Calculations on rhombohedral CoTiO3 (space group R3c, #161) with r²SCAN, an upper bound yield a depth of the polar well of 105.5 meV per atom and a barrier to reversing the polarisation of 105.5 meV per atom.